DFT results

compound  symmetry  method  remark  energy of the lowest non-ferromagnetic order relative to the ferromagnetic state [meV per magnetic atom]
Ni3O5Ti  R-3m, no. 166  r2SCAN+U  the magnetic order is undecided  -51